Compound  Symmetry  experiment  Method  Remark  Result
RbTl5Br6  C2/m  -  r2SCAN+rVV10  -  E_hull 30 meV/atom; cohesive energy of the solid 2.89 eV per atom; density ρ 6.00 g cm⁻³; ΔE_f with SOC -1.025 eV per atom
mercury(II) selenide (HgSe)  No. 62  HgSe (F-43m): cohesive energy = 344 kJ/mol (heats of formation), formation enthalpy = -43.3 kJ/mol; HgSe (zincblende, F-43m): density = 8.27 g/cm³  r2SCAN+rVV10  -  E_hull 46 meV/atom; cohesive energy of the solid 1.93 eV per atom; density ρ 8.48 g cm⁻³; ΔE_f with SOC -0.219 eV per atom
SmCdB5O10  No. 14  -  r²SCAN  4f levels left out  E_hull 0.0 meV/atom; density ρ 4.89 g cm⁻³
CaLa2SnO6  No. 148  -  r²SCAN  -  E_hull 32 meV/atom; cohesive energy of the solid 6.11 eV per atom; density ρ 6.11 g cm⁻³; ΔE_f with SOC -3.087 eV per atom